Simulation summary

We ran PBEsol on monoclinic Mg2CoZn2Hg (space group No. 12) (in the unit cell of Mg2CoZn2Cu) and found that its minimum optical phonon frequency ω_min at the Γ point (imaginary modes negative) is 30.54 1/cm.
We ran r²SCAN on cubic CaAlF6 (space group No. 225) (+1.5% strain applied along the [111] axis) and found that its minimum optical phonon frequency ω_min at the Γ point (imaginary modes negative) is 36.95 1/cm.
When rhombohedral SrVF6 (space group No. 166) ((11-20)-plane biaxial strain: +2%, cell clamped out of plane) is calculated with SevenNet-l3i5+D3(BJ) (machine-learned potential), the minimum optical phonon frequency ω_min at the Γ point (imaginary modes negative) is 32.04 1/cm.
We ran r²SCAN on tetragonal Hf2FeIr2CoGa2 (space group No. 115) (remark: doubtful) and found that its minimum optical phonon frequency ω_min at the Γ point (imaginary modes negative) is 97.10 1/cm.
When trigonal Cs2LiScCl6 (space group No. 164) is calculated with PBEsol, the minimum optical phonon frequency ω_min at the Γ point (imaginary modes negative) is 34.08 1/cm, the average high-frequency dielectric constant is 3.044, the polarization-averaged long-wavelength refractive index is 1.745 and the extraordinary minus ordinary refractive index is 0.025.
When tetragonal In4BiSb3 (space group No. 107) (P = 2 GPa) is calculated with MACE-MPA-0 (machine-learned potential), the minimum optical phonon frequency ω_min at the Γ point (imaginary modes negative) is 31.14 1/cm.
When orthorhombic LaIrC2 (space group No. 63) is calculated with PBEsol, the minimum optical phonon frequency ω_min at the Γ point (imaginary modes negative) is 101.0 1/cm.
We ran HSE06 on monoclinic Ca3IrC4 (space group No. 12) and found that its minimum optical phonon frequency ω_min at the Γ point (imaginary modes negative) is 93.39 1/cm.